Calculations on hexagonal YPdAl with GGA-PBE yield a volume of the unit cell of 180.9 Å³, a number of atoms in the cell of 9 and a volume per atom of 20.10 Å³.
With rVV10, we obtain for CdSnP2 chalcopyrite a volume of the unit cell of 423.8 Å³, a number of formula units Z of 4 and a volume per atom of 26.49 Å³.
Calculations on Nb4 O5 Ti1 (R-3m, No. 166) with GGA-PBEsol yield a volume of the unit cell (hexagonal axes) of 1081 Å³ and a number of formula units Z of 9.
Calculations on Lu2 Mg1 O4 (Fd-3m, No. 227) with r2SCAN meta-GGA yield a volume of the unit cell (56 atoms) of 756.6 Å³.
Calculations on Ge1 O6 Si2 (C2, No. 5) with GGA-PBE yield a volume of the unit cell of 245.8 Å³, a number of atoms in the cell of 18 and a volume per atom of 13.65 Å³.
With MACE-MPA-0 (machine-learned potential), we obtain for Al6 Ti1 (C2/m, No. 12) a volume of the unit cell (14 atoms) of 228.8 Å³.
With GGA-PBE, we obtain for Sc3PbB (Pm-3m) a volume of the unit cell of 102.7 Å³ and a number of formula units Z of 1.
Calculations on Al3 Co4 Cu1 (R-3m, No. 166) with r2SCAN meta-GGA yield a volume of the unit cell (hexagonal axes) of 267.2 Å³ and a number of formula units Z of 3.
Calculations on Ca1 Cl5 In1 Tl2 (Cmc21, No. 36) with r2SCAN+rVV10 yield a volume of the unit cell (36 atoms) of 1175 Å³.
Calculations on C2 Sc1 Tl1 Zn1 (P-4m2, No. 115) with GGA-PBE yield a volume of the unit cell (5 atoms) of 86.79 Å³.
Calculations on Be2 Na3 P3 Zn1 (P-62m, No. 189) with r2SCAN meta-GGA yield a volume of the unit cell (Z = 1) of 165.0 Å³.
With PBEsol+D3(BJ), we obtain for Al2 K2 S1 Se1 Te2 (C2, No. 5) (remark: doubtful: it relaxed to a cell whose proportions differ from the given one's by over 8%) a volume of the unit cell of 469.3 Å³ and a number of atoms in the cell of 16.